We ran r²SCAN on Hg₈Se₃Te₅ (#156) and found that its unit cell volume is 534.2 Å³, its number of formula units Z is 1 and its volume per atom is 33.39 Å³.